compound & symmetry & theory & unit cell volume [Å³] & number of atoms in the cell & volume per atom [Å³] \\
\hline
ScAl₆BN₈ & P3m1 & PET-OMat-S (machine-learned potential) & 169.0 & 16 & 10.56 \\
InSbSeTe₂ & C2/m & r2SCAN+D3(BJ) & 608.9 & 20 & 30.45 \\